First-principles data

silver tetrabromomercurate(II) (space group I-4) by HSE06 hybrid DFT => calculated least direct gap 2.34 eV
α-tin(II) sulfide by derived from G0W0 from r2SCAN => calculated mismatch between the G0W0 gap and 2.3 eV 1.03 eV
D019 Fe<sub>3</sub>Sn (space group P6<sub>3</sub>/mmc) by r2SCAN meta-GGA => root-mean-square Fermi velocity 5.09 10⁵ m/s, excess of the majority spin's squared plasma frequency over the minority's 19.6 eV²
NaCu<sub>2</sub>TiO<sub>4</sub> (space group I-42m) by r2SCAN meta-GGA => largest atomic moment 0.37 μB, magnetisation 0.13 T, size of the spin polarisation at Fermi level 100 %, lead of parallel spins over the best other order 1 meV per magnetic atom
TlGaGe<sub>2</sub>Te<sub>2</sub> (space group R3m), two-dimensional crystal, 2L by PBE+D3(BJ) => cleavage energy 0.35 J/m2
Li3 Lu1 Sb2 (space group P-3m1) by r2SCAN meta-GGA => volume 20.6 Å³/atom
HgCdP<sub>4</sub>N<sub>8</sub> (space group P-4) by PET-OMAD, quasi-harmonic to first order (on a structure that the potential relaxed and DFT didn't) => mean linear thermal expansion at 300 K by a learned potential 4.0 10⁻⁶/K, mean linear thermal expansion from 300 to 1000 K by a learned potential 5.4 10⁻⁶/K, thermal expansion along a at 300 K by a learned potential 5.9 10⁻⁶/K, thermal expansion along b at 300 K by a learned potential 5.9 10⁻⁶/K, thermal expansion along c at 300 K by a learned potential 0.1 10⁻⁶/K
LiCaSb (space group F-43m) by HSE06 hybrid DFT => energy of formation -0.89 eV/atom
ZrTiSi (space group R3m) by SCAN (remark: doubtful: it includes the strain energy of another functional's geometry) => energy of formation -0.28 eV/atom
CuAu-ordered GaAlN<sub>2</sub> (space group P-4m2) by DFT (PBE) => mean electron mass 0.27 m_e
Th<sub>3</sub>Al<sub>2</sub>Si<sub>3</sub>H (space group P-62m) by r2SCAN meta-GGA => phonon-limited resistivity at 300 K 42.4 μΩ cm
ScIn<sub>2</sub>Cl<sub>4</sub>F (space group P4/mmm) by r2SCAN+rVV10 => calculated Kane energy of the transition across the least direct gap 3.30 eV